Calculated properties

* titanium zirconium molybdenum selenide Ti$_2$ZrMoSe$_8$ (space group C2/m, no. 12): HSE06 (remark: another spin order may be lower) total spin moment 2.09 μB/formula unit
* HgNbHS$_2$ (space group P$\bar{6}$m2, no. 187): r²SCAN+rVV10 net magnetic moment 0.00 μB/formula unit
* La4Mn5Si4O22 (space group C2/m): r²SCAN+U total spin moment per formula unit 0.00 μB
* europium iron boride Eu$_2$FeB$_4$ (space group Ibam, no. 72): PBE+U (remark: another spin order may be lower) magnetic moment per formula unit 16.69 μB
* cesium chromium selenide Cs$_2$CrSe$_2$ (space group Ibam, no. 72): PBE net moment 0.00 μB per formula unit
* CsAlTaSi$_2$N$_5$ (space group Cm, no. 8): r2SCAN net moment 0.00 μB/formula unit
* titanium gold zinc antimonide Ti$_2$AuZnSb$_3$ (space group Aem2, no. 39): r²SCAN+rVV10 total spin moment 0.00 μB/formula unit
* intermetallic Pt$_5$Sn$_2$ (space group P4/mmm, no. 123): r2SCAN net magnetic moment 0.00 μB/formula unit
* YSeS (space group Immm, no. 71): r²SCAN+rVV10 total magnetic moment 0.00 μB per formula unit
* Sb2N2S3F12 (space group C2): r²SCAN+rVV10 magnetic moment 0.00 μB per formula unit
* CuCrS2 (space group R3m): LDA (remark: other calculations of this phase find no net moment) net moment 2.93 μB/formula unit
* potassium erbium oxide KErO$_2$ (space group R$\bar{3}$m, no. 166): r2SCAN (remark: 4f moments left out) magnetic moment per formula unit 0.00 μB
* cobalt iron aluminum oxide CoFeAlO$_4$ (space group Imma, no. 74): PBE total spin moment 0.00 μB/formula unit
* magnesium zirconium nitride MgZr$_5$N$_6$ (space group C2/m, no. 12): r2SCAN total magnetic moment 0.00 μB/formula unit
* LiSmTe2 (space group R-3m): v2-sregTM (remark: other calculations of this phase find no net moment) total magnetic moment 5.07 μB/formula unit
* intermetallic Cu$_3$Al$_2$ (space group P$\bar{3}$m1, no. 164): r2SCAN net moment 0.00 μB per formula unit